Simulation summary

At the r²SCAN with spin–orbit coupling level, holes in Li2CaHfF8 (I-4) (remark: The holes are so heavy that they may hop rather than move in bands, which the calculation assumes) shows a highest power factor over relaxation time (300 K) of 16 ×10¹⁰ W/(m K² s), a highest power factor over relaxation time (600 K) of 15 ×10¹⁰ W/(m K² s) and a highest power factor over relaxation time (900 K) of 13 ×10¹⁰ W/(m K² s).